First-principles data

Calculations on RhKCs2Cl6 [Fm-3m] with TASK yield a directionally averaged hole effective mass (harmonic mean) of 4.975 m₀.
With PBEsol+D3(BJ), we obtain for BiMgKI6 [P312] (at 3 GPa) a directionally averaged hole effective mass (harmonic mean) of 0.860 m₀.
With PBEsol, we obtain for TiMg2O4 [Imma] (remark: doubtful) a directionally averaged hole effective mass (harmonic mean) of 2.164 m₀.
With LDA, we obtain for AuSn2I7 [P-1] a directionally averaged hole effective mass (harmonic mean) of 0.673 m₀.
With r²SCAN-L, we obtain for TePCl [P3m1] a directionally averaged hole effective mass (harmonic mean) of 1.008 m₀.
Calculations on Sr2TeCl2 [P-3m1] with PBEsol (remark: doubtful) yield a directionally averaged hole effective mass (harmonic mean) of 0.738 m₀.
Calculations on Na2CdGeSe4 [I-4] with LDA (remark: doubtful) yield a directionally averaged hole effective mass (harmonic mean) of 0.459 m₀.
Calculations on beta-TiAl2O5 (+2.4% biaxial strain in the (001) plane) with vdW-DF-C09 yield a directionally averaged hole effective mass (harmonic mean) of 0.985 m₀.
Calculations on ordered In0.25Sc0.75N [R3m] with r²SCAN yield a directionally averaged hole effective mass (harmonic mean) of 0.639 m₀.
Calculations on Al4ZnAs4S [R3m] with PBEsol yield a directionally averaged hole effective mass (harmonic mean) of 0.289 m₀.
Calculations on Ga2SrO4 [Pnma] with rMS-RPBEl (remark: doubtful) yield a directionally averaged hole effective mass (harmonic mean) of 1.379 m₀.
With mBJ+SOC, we obtain for ordered In0.5Al0.5Te [I-42d] a directionally averaged hole effective mass (harmonic mean) of 0.577 m₀.
With PBEsol, we obtain for AuCa2O2Br [R-3m] (remark: doubtful) a directionally averaged hole effective mass (harmonic mean) of 6.791 m₀.
With TASK, we obtain for Zr3GeO8 [I-42m] (at 1.5 GPa) a directionally averaged hole effective mass (harmonic mean) of 1.938 m₀.
Calculations on AlZnAsS [R3m] with LDA yield a directionally averaged hole effective mass (harmonic mean) of 0.259 m₀.
With r²SCAN, we obtain for Sr2Te3 [P-1] (on the lattice of Sr2Se3) a directionally averaged hole effective mass (harmonic mean) of 0.558 m₀.
With r²SCAN, we obtain for InAsO4 [I4_1/amd] a directionally averaged hole effective mass (harmonic mean) of 3.169 m₀.
Calculations on GaCa3AsO3 [P6_3/mmc] with BLYP yield a directionally averaged hole effective mass (harmonic mean) of 0.558 m₀.
With r²SCAN, we obtain for Na2SeO4 [Cmcm] (-1.5% uniaxial strain along [010]) a directionally averaged hole effective mass (harmonic mean) of 3.177 m₀, an elastic strain energy of 0.761 meV per atom and an applied uniaxial stress (σ > 0 for tension) of -0.995 GPa.
Calculations on C12H6Se6 [C2/c] with rVV10 (remark: doubtful) yield a directionally averaged hole effective mass (harmonic mean) of 2.754 m₀.
Calculations on ordered Sr0.5Ca0.5SO4 [R-3] with r²SCAN yield a directionally averaged hole effective mass (harmonic mean) of 2.828 m₀.
Calculations on ScOF [Pmmn] with GLLB-SC (remark: doubtful) yield a directionally averaged hole effective mass (harmonic mean) of 1.642 m₀.
Calculations on La2MgPbO5 [Immm] (on the lattice of BaMgLa2O5) with rSCAN yield a directionally averaged hole effective mass (harmonic mean) of 0.971 m₀.
Calculations on BiLaNa2S4 [P2/m] with OFR2 yield a directionally averaged hole effective mass (harmonic mean) of 0.571 m₀.